At the r2SCAN level, Zr3Pt12Ga (P4/mmm) shows a colour CIELAB (L*) of 80, a colour CIELAB (a*) of 3, a colour CIELAB (b*) of -2 and a colour CIELAB (C*) of 4.
According to r2SCAN, rhombohedral Y4Rh2Pt (R-3m, rhombohedral) has a colour CIELAB (L*) of 78, a colour CIELAB (a*) of -1, a colour CIELAB (b*) of 14 and a colour CIELAB (C*) of 14.
According to r2SCAN, tetragonal Ca2Zn3InGa4 (P-4m2, tetragonal) has a colour CIELAB (L*) of 79, a colour CIELAB (a*) of 2, a colour CIELAB (b*) of -2 and a colour CIELAB (C*) of 3.
At the r2SCAN level, CeFe4Al8 (I4/mmm) shows a colour CIELAB (L*) of 78, a colour CIELAB (a*) of 1, a colour CIELAB (b*) of 3 and a colour CIELAB (C*) of 3.
At the r2SCAN level, orthorhombic Ni5GaP2 (Immm, orthorhombic) shows a colour CIELAB (L*) of 78, a colour CIELAB (a*) of 2, a colour CIELAB (b*) of 9 and a colour CIELAB (C*) of 10.
According to r2SCAN, orthorhombic Ni2InSn (Pmmn, orthorhombic) has a colour CIELAB (L*) of 78, a colour CIELAB (a*) of 6, a colour CIELAB (b*) of 5 and a colour CIELAB (C*) of 8.
At the r2SCAN level, orthorhombic Ru3RhGa4 (Pmmm, orthorhombic) shows a colour CIELAB (L*) of 69, a colour CIELAB (a*) of -5, a colour CIELAB (b*) of -4 and a colour CIELAB (C*) of 6.
At the r2SCAN level, orthorhombic MgZrIn2 (Cmmm, orthorhombic) shows a colour CIELAB (L*) of 80, a colour CIELAB (a*) of -2, a colour CIELAB (b*) of -3 and a colour CIELAB (C*) of 3.
At the r2SCAN level, trigonal Hf2ZrC3 (P-3m1, trigonal) shows a colour CIELAB (L*) of 71, a colour CIELAB (a*) of 1, a colour CIELAB (b*) of 4 and a colour CIELAB (C*) of 4.
At the r2SCAN level, orthorhombic Sc2CuZn3 (Pmm2, orthorhombic) shows a colour CIELAB (L*) of 77, a colour CIELAB (a*) of 8, a colour CIELAB (b*) of 9 and a colour CIELAB (C*) of 12.
At the r2SCAN level, cubic MgTiRhPt (F-43m, cubic) shows a colour CIELAB (L*) of 74, a colour CIELAB (a*) of 0.00, a colour CIELAB (b*) of -2 and a colour CIELAB (C*) of 2.
At the r2SCAN level, tetragonal YTiGa (P4/nmm, tetragonal) shows a colour CIELAB (L*) of 77, a colour CIELAB (a*) of 2, a colour CIELAB (b*) of 5 and a colour CIELAB (C*) of 5.
At the r2SCAN+rVV10 level, orthorhombic Cs2CdZnSb2 (Ibam, orthorhombic) shows a colour CIELAB (L*) of 69, a colour CIELAB (a*) of -4, a colour CIELAB (b*) of -7 and a colour CIELAB (C*) of 8.
At the r2SCAN level, tetragonal Mg3MoPd12 (P4/mmm, tetragonal) shows a colour CIELAB (L*) of 82, a colour CIELAB (a*) of 2, a colour CIELAB (b*) of -1 and a colour CIELAB (C*) of 2.
According to r2SCAN, monoclinic Ba3Ga2 (C2/c, monoclinic) has a colour CIELAB (L*) of 75, a colour CIELAB (a*) of 0.00, a colour CIELAB (b*) of 4 and a colour CIELAB (C*) of 4.
At the r2SCAN level, tetragonal Y2AuZn3Ga4 (P-4m2, tetragonal) shows a colour CIELAB (L*) of 80, a colour CIELAB (a*) of 1, a colour CIELAB (b*) of 1 and a colour CIELAB (C*) of 1.
At the r2SCAN+rVV10 level, tetragonal CaCuBi2 (P4/nmm, tetragonal) shows a colour CIELAB (L*) of 68, a colour CIELAB (a*) of 22, a colour CIELAB (b*) of -1 and a colour CIELAB (C*) of 22.
At the r2SCAN level, hexagonal TbCuGe (P63mc, hexagonal) shows a colour CIELAB (L*) of 78, a colour CIELAB (a*) of 4, a colour CIELAB (b*) of 16 and a colour CIELAB (C*) of 17.
At the r2SCAN level, orthorhombic Mg2Au8Sn (Immm, orthorhombic) shows a colour CIELAB (L*) of 88, a colour CIELAB (a*) of -2, a colour CIELAB (b*) of 5 and a colour CIELAB (C*) of 5.
At the r2SCAN level, orthorhombic Hf2Zn2Sn (Cmmm, orthorhombic) shows a colour CIELAB (L*) of 78, a colour CIELAB (a*) of 2, a colour CIELAB (b*) of 2 and a colour CIELAB (C*) of 3.
According to r2SCAN, ThSi2-type BaGe2 has a colour CIELAB (L*) of 67, a colour CIELAB (a*) of 8, a colour CIELAB (b*) of -2 and a colour CIELAB (C*) of 9.
At the r2SCAN level, tetragonal LaTaRu (P4/nmm, tetragonal) shows a colour CIELAB (L*) of 78, a colour CIELAB (a*) of -1, a colour CIELAB (b*) of 3 and a colour CIELAB (C*) of 3.
According to r2SCAN, tetragonal FeGa4Al (I4/mcm, tetragonal) has a colour CIELAB (L*) of 83, a colour CIELAB (a*) of 0.00, a colour CIELAB (b*) of 0.00 and a colour CIELAB (C*) of 0.00.
According to r2SCAN, tetragonal Hf2MnPd (P4/mmm, tetragonal) has a colour CIELAB (L*) of 76, a colour CIELAB (a*) of 1, a colour CIELAB (b*) of -1 and a colour CIELAB (C*) of 2.
At the r2SCAN level, tetragonal AgIn2Ga (P4/mmm, tetragonal) shows a colour CIELAB (L*) of 95, a colour CIELAB (a*) of 0.00, a colour CIELAB (b*) of -1 and a colour CIELAB (C*) of 1.
According to r2SCAN, trigonal CaMgCu2Ga2 (P-3m1, trigonal) has a colour CIELAB (L*) of 78, a colour CIELAB (a*) of 16, a colour CIELAB (b*) of -3 and a colour CIELAB (C*) of 16.
According to r2SCAN, tetragonal SrPd2GaSn (P4/nmm, tetragonal) has a colour CIELAB (L*) of 85, a colour CIELAB (a*) of -2, a colour CIELAB (b*) of 15 and a colour CIELAB (C*) of 15.
According to r2SCAN, Ni8ZnGe2 (C2/m) has a colour CIELAB (L*) of 80, a colour CIELAB (a*) of 2, a colour CIELAB (b*) of 7 and a colour CIELAB (C*) of 8.
According to r2SCAN, cubic CrMnIrGe (F-43m, cubic) has a colour CIELAB (L*) of 74, a colour CIELAB (a*) of 0.00, a colour CIELAB (b*) of 0.00 and a colour CIELAB (C*) of 0.00.
According to r2SCAN, orthorhombic LiSr2AlSi2 (Ibam, orthorhombic) has a colour CIELAB (L*) of 73, a colour CIELAB (a*) of 0.00, a colour CIELAB (b*) of -6 and a colour CIELAB (C*) of 6.
At the r2SCAN level, orthorhombic Nb12PtAl3 (Pmmm, orthorhombic) shows a colour CIELAB (L*) of 83, a colour CIELAB (a*) of 1, a colour CIELAB (b*) of 4 and a colour CIELAB (C*) of 4.
According to r2SCAN, tetragonal Y4ZrAs5 (I4/m, tetragonal) has a colour CIELAB (L*) of 68, a colour CIELAB (a*) of -1, a colour CIELAB (b*) of 0.00 and a colour CIELAB (C*) of 1.